| crystal | symmetry | method | me* [m₀] |
|---|---|---|---|
| triclinic C23H14O3 | P-1, no. 2 | r2SCAN+rVV10 | 21.00 |